{"compound": "defect stannite HgIn2Te4", "method": "r2SCANh", "unit cell volume [Å³]": 500.6, "number of formula units Z": 2}
{"compound": "La2 Rh1 Zn1", "space_group": "No. 10", "method": "r2SCAN", "unit cell volume (Z = 1) [Å³]": 100.3}
{"compound": "full-Heusler Co2ZrSn", "method": "r2SCAN", "unit cell volume [Å³]": 245.4, "number of formula units Z": 4}
{"compound": "Ca1 O2 Sn1", "space_group": "No. 59", "method": "BEEF-vdW", "unit cell volume [Å³]": 161.8, "number of formula units Z": 2}
{"compound": "Nb3 Si2 Sn2 Ti1", "space_group": "No. 187", "method": "r2SCAN", "unit cell volume (16 atoms) [Å³]": 304.8}
{"compound": "MgSnSSe", "space_group": "Cm", "method": "PET-OMat-S (machine-learned potential)", "unit cell volume [Å³]": 184.8, "number of formula units Z": 2}
{"compound": "La4 S5 Se2 Te1", "space_group": "No. 1", "method": "PBEsol", "unit cell volume [Å³]": 288.7, "number of atoms in the cell": 12}
{"compound": "C11H17NSe3", "space_group": "P1", "method": "HSE06+D3", "remark": "doubtful: the cell isn't fully relaxed", "unit cell volume [Å³]": 336.9, "number of atoms in the cell": 32, "volume per atom [Å³]": 10.53}
{"compound": "Co1 In2 Ni1", "space_group": "No. 123", "method": "PET-OMat-S (machine-learned potential)", "unit cell volume [Å³]": 61.90, "number of formula units Z": 1, "volume per atom [Å³]": 15.47}
{"compound": "Nd1 Pr1 Te2", "space_group": "No. 160", "method": "r2SCAN+rVV10", "unit cell volume (hexagonal axes) [Å³]": 387.4, "number of formula units Z": 3}
{"compound": "211 MAX phase Zr2AlC", "method": "HSE06", "unit cell volume [Å³]": 137.8, "number of formula units Z": 2}
{"compound": "PtPHSe", "space_group": "Pc", "method": "r2SCAN", "unit cell volume [Å³]": 146.2, "number of formula units Z": 2}
{"compound": "Hf2ZrN2O3", "space_group": "Amm2", "method": "MACE-MPA-0+D3(BJ) (machine-learned potential)", "unit cell volume [Å³]": 452.7, "number of atoms in the cell": 32}
{"compound": "Fe1 Re1", "space_group": "No. 51", "method": "PBEsol", "unit cell volume [Å³]": 48.75, "number of atoms in the cell": 4, "volume per atom [Å³]": 12.19}
{"compound": "Al2 Ga1 In1 P4", "space_group": "No. 111", "method": "PBEsol", "unit cell volume [Å³]": 172.0, "number of formula units Z": 1}
{"compound": "hexagonal elpasolite Cs2NaCrF6", "method": "r2SCAN+U", "unit cell volume (hexagonal axes, Z = 6) [Å³]": 1017}
{"compound": "Cd1 O6 Pb2 Zn3", "space_group": "No. 5", "method": "PBEsol", "unit cell volume [Å³]": 315.1, "number of formula units Z": 2}
{"compound": "Au6 Pd1 Tl1", "space_group": "No. 139", "method": "r2SCAN", "unit cell volume (Z = 2) [Å³]": 287.2}
{"compound": "Cr3 Mg1 O6", "space_group": "No. 65", "method": "PBE+U", "unit cell volume [Å³]": 216.4, "number of atoms in the cell": 20}
{"compound": "Br3 I5 Li2 Y2", "space_group": "No. 8", "method": "HSE06+D3", "unit cell volume [Å³]": 856.1, "number of formula units Z": 2, "volume per atom [Å³]": 35.67}
{"compound": "In1 O8 Rb1 Se2", "space_group": "No. 148", "method": "HSE06", "unit cell volume (hexagonal axes) [Å³]": 609.1, "number of atoms in the cell": 36}
{"compound": "Fe2 Mn1", "space_group": "No. 139", "method": "r2SCAN", "unit cell volume [Å³]": 73.50, "number of formula units Z": 2, "volume per atom [Å³]": 12.25}
{"compound": "Al1 B2 Rh5 Y2", "space_group": "No. 127", "method": "r2SCAN", "unit cell volume [Å³]": 282.4, "number of formula units Z": 2, "volume per atom [Å³]": 14.12}
{"compound": "RbZnScSe3", "space_group": "Cmcm", "method": "r2SCAN", "unit cell volume (Z = 4) [Å³]": 643.0}
{"compound": "LiTiPtIn", "space_group": "F-43m", "method": "MS-B86bl", "unit cell volume (16 atoms) [Å³]": 253.8}
{"compound": "Mg2NiPd3Al2", "space_group": "I4mm", "method": "r2SCAN", "unit cell volume [Å³]": 231.8, "number of atoms in the cell": 16}
{"compound": "Ag3 Cu3 P2 S8", "space_group": "No. 1", "method": "r2SCAN", "unit cell volume (16 atoms) [Å³]": 307.0}
{"compound": "B4 Bi1 P1 Sb2", "space_group": "No. 160", "method": "r2SCAN0", "unit cell volume (hexagonal axes) [Å³]": 401.7, "number of atoms in the cell": 24}
{"compound": "ZnHgGe2P2As2", "space_group": "P1", "method": "PBEsol", "unit cell volume [Å³]": 178.7, "number of formula units Z": 1, "volume per atom [Å³]": 22.34}
{"compound": "Cl6 O1 Se1 W1", "space_group": "No. 5", "method": "r2SCAN+rVV10", "unit cell volume (Z = 2) [Å³]": 452.0}
{"compound": "zinc-blende CdSe", "method": "PBE", "unit cell volume (8 atoms) [Å³]": 238.5}
{"compound": "Cu2 In1 Ni1", "space_group": "No. 119", "method": "r2SCAN", "unit cell volume (Z = 2) [Å³]": 106.7}